MgSeO in P2₁3 by r2SCAN => volume 14.9 Å³/atom
AlAuY in Pnma by r2SCAN => elastic constant (C44) 71.6 GPa, elastic constant (C55) 44.2 GPa, elastic constant (C66) 46.3 GPa
Sr-terminated SrMoO₃ (001) (cubic perovskite structure)/Cu (001) interface by r2SCAN+rVV10 => work of separation 1.20 J/m², work of adhesion (at most twice the metal's surface energy) 1.20 J/m², contact angle 114 degrees, spacing 2.97 Å
ZnY₂S₄ in Pnma, conduction-band electrons by r2SCAN + SOC => highest power factor over relaxation time (300 K) 13 ×10¹⁰ W/(m K² s), highest power factor over relaxation time (600 K) 25 ×10¹⁰ W/(m K² s)
RhMnLi₄O₆ in C2 by r2SCAN + SOC => magnetic anisotropy constant 1.22 MJ/m³, magnetic anisotropy energy 0.39 meV per magnetic atom
RbTlIBr in P4/mmm by r2SCAN shifted to the HSE06 gap + SOC => onset of direct absorption at 1 per μm 2.83 eV, calculated onset above band gap 0.05 eV, onset of direct absorption at 10 per μm 3.49 eV, direct absorption at 589 nm 0.00 per μm, efficiency of an ideal solar cell 0.5 μm thick by direct absorption 6.5 %
Ag₂CaO₄ in I4₁/a, Oᵢ by r2SCAN with HSE06 band edges => transition level above valence band (+1/0) 0.87 eV, transition level below conduction band (+1/0) 1.61 eV
IrGaCa₂O₆ in P2₁/c by r2SCAN => bulk modulus 181 GPa
AlIn₂TiO₆ in R3 by CHGNet 0.3.0 (machine-learned potential) => volume 11.2 Å³/atom
tantalum diarsenide (TaAs₂) in P1̄ by r2SCAN => lattice constant a 3.419 Å, lattice constant b 4.987 Å, lattice constant c 7.033 Å, density 10.13 g/cm³, mean distance to the nearest neighbour 2.603 Å, mean distance from As to its 5 nearest neighbours 2.693 Å; vs measured: TaAs2 (NbAs2 type, C2/m): density = 10.34 g/cm³ (X-ray density, X-ray diffraction)
GaIr₂LaSi in P4/nmm by r2SCAN => field gradient Vzz (La) 7.03 ×10²¹ V/m², field gradient's asymmetry (La) 0.00, quadrupole coupling size (La) 35.0 MHz, highest NQR line (La) 7.50 MHz, field gradient Vzz (Ga) -3.55 ×10²¹ V/m², field gradient's asymmetry (Ga) 0.00
amorphous Fe80P13C7 by r2SCAN (remark: a learned potential made the glass) => harmonic heat capacity (500 K) 0.481 J/(g K), harmonic heat capacity (600 K) 0.488 J/(g K)
Ba2AgCuS2F2 in P-4m2 by r2SCAN shifted to the HSE06 gap => calculated onset above band gap 0.05 eV, onset of direct absorption at 10 per μm 3.82 eV, direct absorption at 589 nm 0.00 per μm, efficiency of an ideal solar cell 0.5 μm thick by direct absorption 7.3 %
Cs3Ag4Cl9 in R-3m by r2SCAN+rVV10 => energy of formation -1.32 eV/atom
CsSbN in C2/m by HSE06 (remark: doubtful: it relaxed to a cell whose proportions differ from the given one's by over 8%) => density of states within about 0.4 eV of the Fermi level 0.526 states/eV per atom
IrVTi₂ in Ama2, (100) surface plane, terminated by half a layer of Ti, with TiVIr beneath by r2SCAN => tensile surface stress averaged over directions 1.8 N/m